Simulation summary

r2SCAN meta-GGA predicts that Mg1 Ni1 P1 [P-62m] has an electrons per atom (filled shells, Ni 3d) of 8.9, a band centre from the Fermi level (filled shells, Ni 3d) of -2.26 eV, an electrons per atom (filled shells, P 3p) of 4.5 and a band centre from the Fermi level (filled shells, P 3p) of -4.48 eV.

r2SCAN meta-GGA gives C1 In1 Ir1 La2 [P4/mmm] an electrons per atom (filled shells, In 5s) of 1.2, a band centre from the Fermi level (filled shells, In 5s) of -5.64 eV, an electrons per atom (filled shells, In 5p) of 1.9, a band centre from the Fermi level (filled shells, In 5p) of -1.65 eV, an electrons per atom (filled shells, C 2p) of 3.2 and a band centre from the Fermi level (filled shells, C 2p) of -3.68 eV.

r²SCAN+U+rVV10 gives NiRh2F11 [Iba2] an electrons per atom (filled shells, Ni 3d) of 8.1, a band centre from the valence band top (filled shells, Ni 3d) of -2.83 eV, an electrons per atom (filled shells, Rh 4d) of 6.5, a band centre from the valence band top (filled shells, Rh 4d) of -3.90 eV, an electrons per atom (filled shells, F 2p) of 5.5 and a band centre from the valence band top (filled shells, F 2p) of -3.69 eV.

r²SCAN+rVV10 predicts that Ca1 La3 Se4 [Pm-3m] has an electrons per atom (filled shells, La 5d) of 2.2, an electrons per atom (filled shells, La 4f) of 0.2, a band centre from the Fermi level (filled shells, La 4f) of -2.49 eV, an electrons per atom (filled shells, Se 4p) of 4.6 and a band centre from the Fermi level (filled shells, Se 4p) of -4.50 eV.

r2SCAN meta-GGA predicts that Ba3 Nd1 O9 Ru2 [P6$_3$/m] has an electrons per atom (filled shells, O 2p) of 5.0 and a band centre from the valence band top (filled shells, O 2p) of -3.28 eV.

r²SCAN+rVV10 gives Au2 Cs2 S4 Sn1 [Fddd] an electrons per atom (filled shells, Sn 5p) of 2.1, an electrons per atom (filled shells, S 3p) of 4.8 and a band centre from the valence band top (filled shells, S 3p) of -2.05 eV.

r2SCAN meta-GGA gives CdRuTeO6 [P-31c] an electrons per atom (filled shells, Te 5p) of 1.2, a band centre from the valence band top (filled shells, Te 5p) of -6.95 eV, an electrons per atom (filled shells, O 2p) of 5.0 and a band centre from the valence band top (filled shells, O 2p) of -4.29 eV.

r2SCAN meta-GGA predicts that Y4Rh2InGe4 [C2/m] has an electrons per atom (filled shells, Y 4d) of 2.1, a band centre from the Fermi level (filled shells, Y 4d) of -2.43 eV, an electrons per atom (filled shells, Rh 4d) of 8.3, a band centre from the Fermi level (filled shells, Rh 4d) of -2.79 eV, an electrons per atom (filled shells, In 5s) of 1.1 and a band centre from the Fermi level (filled shells, In 5s) of -6.00 eV.

r²SCAN+rVV10 predicts that Pb3Bi2Se6 [R-3m] has an electrons per atom (filled shells, Pb 6s) of 1.9, a band centre from the valence band top (filled shells, Pb 6s) of -7.41 eV, an electrons per atom (filled shells, Pb 6p) of 1.6, an electrons per atom (filled shells, Bi 6s) of 2.0, a band centre from the valence band top (filled shells, Bi 6s) of -10.53 eV and an electrons per atom (filled shells, Bi 6p) of 2.3.

r2SCAN meta-GGA gives Ce(CO3)2 [I-42d] an electrons per atom (filled shells, O 2p) of 4.6 and a band centre from the valence band top (filled shells, O 2p) of -2.94 eV.

r²SCAN+rVV10 predicts that C16H22N4NiO10S2 [P-1] has an electrons per atom (filled shells, N 2p) of 3.7, a band centre from the valence band top (filled shells, N 2p) of -5.47 eV, an electrons per atom (filled shells, H 1s) of 0.5, a band centre from the valence band top (filled shells, H 1s) of -7.09 eV, an electrons per atom (filled shells, Ni 3d) of 8.3 and a band centre from the valence band top (filled shells, Ni 3d) of -1.30 eV.

r²SCAN+rVV10 gives C4H10ClN [Pnma] an electrons per atom (filled shells, Cl 3p) of 5.7 and a band centre from the valence band top (filled shells, Cl 3p) of -0.25 eV.

r2SCAN meta-GGA predicts that As1 Ru1 Se1 [P2$_1$/c] has an electrons per atom (filled shells, Se 4p) of 4.1 and a band centre from the valence band top (filled shells, Se 4p) of -4.36 eV.

r²SCAN+rVV10 predicts that TlEuBr3 [Cmcm] has an electrons per atom (filled shells, Tl 6s) of 1.9, a band centre from the valence band top (filled shells, Tl 6s) of -6.26 eV, an electrons per atom (filled shells, Tl 6p) of 0.8, an electrons per atom (filled shells, Eu 5d) of 1.2, an electrons per atom (filled shells, Eu 4f) of 7.0 and a band centre from the valence band top (filled shells, Eu 4f) of -0.09 eV.

r²SCAN+rVV10 predicts that Sb1 Sc4 Te4 [C2/m] has an electrons per atom (filled shells, Te 5s) of 1.8, a band centre from the Fermi level (filled shells, Te 5s) of -11.90 eV, an electrons per atom (filled shells, Te 5p) of 4.6 and a band centre from the Fermi level (filled shells, Te 5p) of -3.49 eV.

r2SCAN meta-GGA predicts that Cu3 Sc1 Zr2 [Cmmm] has an electrons per atom (filled shells, Sc 3d) of 1.9, a band centre from the Fermi level (filled shells, Sc 3d) of -2.03 eV, an electrons per atom (filled shells, Zr 4d) of 3.3, a band centre from the Fermi level (filled shells, Zr 4d) of -1.95 eV, an electrons per atom (filled shells, Cu 3d) of 9.6 and a band centre from the Fermi level (filled shells, Cu 3d) of -3.38 eV.

r2SCAN meta-GGA predicts that C1 Te1 Ti2 [P6$_3$/mmc] has an electrons per atom (filled shells, Ti 3d) of 2.9, a band centre from the Fermi level (filled shells, Ti 3d) of -2.60 eV, an electrons per atom (filled shells, C 2p) of 3.4, a band centre from the Fermi level (filled shells, C 2p) of -3.43 eV, an electrons per atom (filled shells, Te 5s) of 1.7 and a band centre from the Fermi level (filled shells, Te 5s) of -12.57 eV.

r²SCAN+rVV10 predicts that La2Pd2Te [P4/mbm] has an electrons per atom (filled shells, Te 5s) of 1.7, a band centre from the Fermi level (filled shells, Te 5s) of -12.03 eV, an electrons per atom (filled shells, Te 5p) of 4.3 and a band centre from the Fermi level (filled shells, Te 5p) of -3.80 eV.

r2SCAN meta-GGA gives Rh1 Ta1 V1 [Amm2] an electrons per atom (filled shells, Ta 5d) of 3.9, a band centre from the Fermi level (filled shells, Ta 5d) of -2.27 eV, an electrons per atom (filled shells, V 3d) of 3.9, a band centre from the Fermi level (filled shells, V 3d) of -1.94 eV, an electrons per atom (filled shells, Rh 4d) of 8.2 and a band centre from the Fermi level (filled shells, Rh 4d) of -3.56 eV.

r2SCAN meta-GGA gives Mg3 Pd12 Sn1 [P4/mmm] an electrons per atom (filled shells, Pd 4d) of 9.4, a band centre from the Fermi level (filled shells, Pd 4d) of -2.58 eV, an electrons per atom (filled shells, Sn 5s) of 1.4, a band centre from the Fermi level (filled shells, Sn 5s) of -7.49 eV, an electrons per atom (filled shells, Sn 5p) of 2.4 and a band centre from the Fermi level (filled shells, Sn 5p) of -4.24 eV.

r2SCAN meta-GGA gives Ga2 Ni3 Pt3 [Pmmm] an electrons per atom (filled shells, Ga 4p) of 2.3 and a band centre from the Fermi level (filled shells, Ga 4p) of -4.69 eV.

r²SCAN+U predicts that cubic copper oxyselenite has an electrons per atom (filled shells, Cu 3d) of 9.2, a band centre from the valence band top (filled shells, Cu 3d) of -3.24 eV, an electrons per atom (filled shells, Se 4p) of 2.1, a band centre from the valence band top (filled shells, Se 4p) of -5.15 eV, an electrons per atom (filled shells, O 2p) of 5.0 and a band centre from the valence band top (filled shells, O 2p) of -3.20 eV.

r2SCAN meta-GGA predicts that Cd1 K2 O7 P2 [C2/c] has an electrons per atom (filled shells, K 3p) of 6.0, a band centre from the valence band top (filled shells, K 3p) of -11.31 eV, an electrons per atom (filled shells, Cd 4d) of 10, a band centre from the valence band top (filled shells, Cd 4d) of -5.79 eV, an electrons per atom (filled shells, P 3p) of 1.1 and a band centre from the valence band top (filled shells, P 3p) of -4.89 eV.

r2SCAN meta-GGA gives Ga3 Si2 Y2 [C2/m] an electrons per atom (filled shells, Si 3p) of 2.8 and a band centre from the Fermi level (filled shells, Si 3p) of -3.62 eV.